Calculated properties

r²SCAN+rVV10 run on PdNb2S6 (No. 12) finished: unit cell volume (Z = 2) = 350.3 Å³
LDA run on NbSrO3 (No. 221) finished: unit-cell volume (5 atoms) = 63.47 Å³
PET-OMat-S+D3(BJ) (machine-learned potential) run on SiCl4 (No. 217) finished: unit cell volume = 334.8 Å³, number of atoms in the cell = 10
r2SCAN run on TlAs (Pm-3m) finished: cell volume V = 48.72 Å³, number of formula units Z = 1
optB86b-vdW run on Zr2HCl2 (No. 12) finished: unit cell volume (20 atoms) = 358.8 Å³
r2SCAN run on Cd2CuSe2I (No. 156) finished: unit-cell volume (Z = 1) = 171.5 Å³
PBEsol run on In2NaCsSi2 (No. 99) finished: cell volume = 177.9 Å³, number of atoms in the cell = 6, volume per atom = 29.64 Å³
r²SCAN+rVV10 run on SnTl4Te3 (No. 166) finished: unit cell volume (hexagonal axes) = 811.7 Å³, number of formula units Z = 3
PET-OMat-S (machine-learned potential) run on Ni2Co4TaTi (No. 25) finished: unit cell volume = 94.50 Å³, number of formula units Z = 1, volume per atom = 11.81 Å³
r²SCAN+D3(BJ) run on Ge3TeS3Se2 (No. 156) finished: volume of the conventional unit cell = 197.4 Å³, number of formula units Z = 1, volume per atom = 21.93 Å³
r²SCAN+U run on K2MnF6 (P63mc) finished: unit cell volume (18 atoms) = 257.9 Å³
PET-OMat-S (machine-learned potential) run on AlAgNi (No. 107) finished: unit-cell volume = 84.46 Å³, number of atoms in the cell = 6, volume per atom = 14.08 Å³
r²SCAN+rVV10 run on CaSrCl4F16 (No. 89) finished: volume of the unit cell = 346.3 Å³, number of atoms in the cell = 22, volume per atom = 15.74 Å³
SCAN+rVV10 run on Ca3STe2 (No. 139) finished: volume of the conventional unit cell (Z = 2) = 351.1 Å³
r²SCAN+rVV10 run on In4AsSe3 (No. 139) finished: volume of the unit cell (16 atoms) = 384.3 Å³, volume per atom = 24.02 Å³
PET-OMat-S (machine-learned potential) run on RuPrNaH6 (No. 131) finished: cell volume V (18 atoms) = 193.0 Å³